Simulation summary

Mo–Ti–Al metallic glass (61 at.% Mo, 26 at.% Ti and 13 at.% Al) by DFT (r2SCAN) (remark: a learned potential made the glass; some cells are partly ordered; this method failed its lab check) => total thermal conductivity (T = 600 K) 11.6 W m⁻¹ K⁻¹